DFT results

Within DD-RSH-CAM, Ca2C3 (C2/m) is found to have a calculated smallest vertical gap relative to the band gap Eg, both from DD-RSH-CAM of 0.23 eV. Within r2SCAN+D4, WO3 (Pna21) is found to have a formation energy of -2.33 eV per atom. Experimentally, WO3 (P21/c) has a formation enthalpy of -200.84 kcal/mol, or -2.1773 eV/atom (298 K). zuktamrurite (FeP2) was studied in r²SCAN, where its optical permittivity ε_opt equals 18.36, its wavenumber of the softest optical phonon equals 223 cm-1, its max. Gamma-point phonon frequency (incl. LO/TO splitting) equals 498 cm-1, its largest principal refractive index equals 4.46 and its mean Born effective charge Z* of iron equals -5.75 e. Within r2SCAN+D4, ThTeIF (P21/m) is found to have a formation energy of -2.37 eV per atom. MnO (Pm-3n) was studied in r2SCAN+U, where its calculated smallest direct gap equals 0.97 eV. MgBeCl4 (I-4) was studied in r2SCAN+rVV10, where its theoretical density equals 2.07 g/cm3, its decomposition energy ΔEd (compound minus competing phases) equals 63 meV per atom and its atomization energy per atom equals 3.73 eV per atom. cubic CsCaCl3 was studied in GGA-PBEsol, where its lowest zone-center optical phonon frequency (negative if imaginary) equals 42.45 cm-1. CuFeF6 (R-3) was studied in r²SCAN, where its maximum local magnetic moment equals 4.06 μ_B and its saturation magnetisation μ_0M_s equals 0.89 T.